Task: estimate the r²SCAN result for a Sc_Ti center in Ga2TiZr2 (C2/m, no. 12) (1-in-7 replacement).
Answer: lattice constant a 6.995 Å, cell length b 8.383 Å, cell length c 3.962 Å, ⟨d_NN⟩ (dopant site, 4-fold coordination) 2.622 Å and relative change in volume per atom 0.960 %

Q: What does r²SCAN give for LiTl3F4 (Pmn21)?
A: The electron effective mass along a is 0.48 mₑ, the m_e* along b is 0.62 mₑ and the m_e* along c is 2.0 mₑ.

Task: estimate the r²SCAN+rVV10 result for Er2NdNa3Te6 (C2/m, no. 12).
Answer: electron effective mass along a 0.40 mₑ, m_e* along b 0.40 mₑ and electron effective mass perpendicular to the ab plane 0.62 mₑ

Task: estimate the r²SCAN result for CoNiCu2 (P4/mmm, no. 123).
Answer: mass density 9.032 g/cm³, average nearest-neighbor distance 2.451 Å, average distance from Ni to its 12 nearest neighbors 2.518 Å and average distance from Cu to its 12 nearest neighbors 2.518 Å

Task: estimate the r²SCAN result for ZnHgTe2 (P-4m2, no. 115).
Answer: atomic volume 31.9 Å³/atom

Q: What does PET-OMat-S (machine-learned potential) give for Co2Fe7 (P-3m1, no. 164) ((0001)-plane biaxial strain: +1.5%)?
A: The atomic volume is 11.7 Å³/atom.

Q: What does r²SCAN0 give for Ca23MnHf4O32 (Cmmm)?
A: The formation energy is -3.32 eV per atom.

Q: What does r²SCAN give for VRuTa3N5 (P3m1, no. 156)?
A: The mass density is 12.30 g/cm³, the average nearest-neighbor distance is 2.144 Å, the lattice constant a is 2.907 Å, the cell length c is 14.11 Å and the average Ru-site bond length (6 nearest neighbors) is 2.316 Å.

Q: What does r²SCAN give for Fe2Pd9Ag (P4/mmm)?
A: The ρλ along the worst axis is 15.6 ×10⁻¹⁶ Ω m² and the degree of spin polarization of the current is 43 %.

Q: What does r²SCAN give for the Ge 3d XPS peak of hafnium digermanide (Cmcm, no. 63) (reference: germanium, in space group 227)?
A: The binding energy relative to the Fermi level is 29.14 eV, the core-level ΔE_b is -0.22 eV, the ΔBE (initial-state contribution) is 0.10 eV and the relaxation contribution to the binding energy shift is -0.32 eV.

Q: What does r²SCAN+rVV10 give for amorphous 67.1SiO2–22Al2O3–11ZrO2 (mol%) (remark: a learned potential made the glass)?
A: The harmonic vibrational heat capacity per unit mass at 500 K is 0.907 J g⁻¹ K⁻¹ and the harmonic vibrational heat capacity per unit mass at 600 K is 0.962 J g⁻¹ K⁻¹.

Task: estimate the r²SCAN result for WNiPt (Imm2).
Answer: orbital-resolved DOS at E_F for W 5d (eV⁻¹ per W atom) 0.73, orbital-resolved DOS at E_F for Ni 3d (eV⁻¹ per Ni atom) 0.45 and orbital-resolved DOS at E_F for Pt 5d (eV⁻¹ per Pt atom) 0.26